Formula & Space group & Functional & Magnetic moment per formula unit [μB] \\
\hline
Pt5Ni4 & C2/m & r2SCAN & 5.61 \\